formula, symmetry, case, functional, remark, result
Mn2NiIn3, No. 123, "+3% equibiaxial strain in (110), other strain components zero", DFT (r2SCAN), -, net magnetic moment 1.2 μB/atom
MoPt2Zn, No. 123, constrained to the MoRh2Zn lattice, rMS-RPBEl, -, density of states within about 0.2 eV of the Fermi level 0.613 states/eV per atom; mean Fermi velocity 4.194 10⁵ m/s
tin monoselenide, No. 63, -, r²SCAN + SOC, -, valence spin splitting 0.00 meV; valence spin splitting coefficient α 0.00 eV Å; conduction spin splitting 0.00 meV; conduction spin splitting coefficient α 0.00 eV Å
TaPdPt, No. 40, -, DFT (r2SCAN), -, resistivity times mean free path along worst axis 16.4 ×10⁻¹⁶ Ω m²
Ti6PtAg, No. 200, -, HSE12s+SOC, -, computed band gap 0.0 eV
Ni6RuCu, P4/mmm, -, DFT (r2SCAN), -, magnetisation 0.78 T; spin polarisation at Fermi level -54 %
CdInAlTe4, No. 82, -, DFT (r2SCAN), -, net magnetic moment 0.0 μB/atom
MgCdGe2As4, No. 82, "magnesium antisite on the cadmium site (MgCd), growth conditions most conducive to defect formation", r²SCAN+rVV10 with HSE06 band edges, -, formation energy with Fermi level at valence band top (charge 0) 0.03 eV; formation energy with Fermi level at valence band top (charge -1) 2.05 eV
Zr3CuAl3Si2, No. 189, -, TASK, -, density of states within about 0.2 eV of the Fermi level 0.277 states/eV per atom
BaGa, No. 166, -, r²SCAN+rVV10, -, elastic constant (C11) 60.7 GPa; elastic constant (C12) 9.6 GPa; elastic constant (C13) 3.1 GPa; elastic constant (C33) 37.0 GPa; elastic constant (C44) 1.8 GPa; elastic constant (C14) 1.4 GPa
RbCu4Br7, No. 31, -, hybrid DFT (HSE06), -, sizes of the largest moments within atomic spheres (Cu) 0.35 μB; sizes of the largest moments within atomic spheres (Br) 0.12 μB
stannite CuZn2GaSe4, No. 121, -, DFT (r2SCAN), without LO-TO splitting, highest zone-center phonon frequency 242 cm-1
C19H17NO2, No. 2, -, r²SCAN+rVV10, -, mean electron effective mass 5.90 m_e
K2InLiTeSe, No. 24, constrained to the K2NaLiTeSe lattice, DFT (r2SCAN), -, mean distance to the nearest neighbour 3.018 Å; mean distance from the In site to its 4 nearest neighbours 3.012 Å
Ti4Mo3Rh, No. 47, -, r²SCAN+rVV10, -, density of states within about 0.2 eV of the Fermi level 1.137 states/eV per atom
C12H12CdN12, No. 2, -, r²SCAN+rVV10 shifted to the HSE06 gap, -, refractive index at long wavelengths 1.68; electronic permittivity 2.84; refractive index at 589 nm 1.71; birefringence at long wavelengths 0.377; birefringence at 589 nm 0.404; Abbe number 39
witherite (barium carbonate), No. 62, T = 300 K, DFT (r2SCAN), -, frequency below which heat is carried in 100 nm grains (50%) 60 cm-1
Rb3ScTh2Te6, C2/m, -, r²SCAN+rVV10, -, nearest neighbours (Sc–Te) 3.01 Å; nearest neighbours (Th–Te) 3.16 Å; nearest neighbours (Rb–Te) 3.55 Å
Pt2B (0001)/cubic C (111) junction, -, -, r²SCAN+rVV10, -, shortest distance across 2.14 Å
C7H5IO2, No. 4, at p = 3 GPa, rMGGAC, doubtful, hole mass (harmonic mean over directions) 1.278 m_e
BaSi2P2, P42mc, at 600 K, DFT (r2SCAN), -, frequency below which heat is carried (50%) 36 cm-1; frequency below which heat is carried (90%) 136 cm-1
AgSbAsO6, C2/c, "(11-3) surface, ending in O over half a plane of Ag, AsO2 and O", DFT (r2SCAN), -, empty surface states below conduction bottom 0.34 eV; tensile surface stress averaged over directions 0.0 N/m
PdTi2S4, Fd-3m, -, DFT (r2SCAN), -, colour CIELAB (L*) 74; colour CIELAB (a*) 5; colour CIELAB (b*) 15; colour CIELAB (C*) 16
RbLiBeI4, No. 11, -, r²SCAN+rVV10, -, volume 36 Å³/atom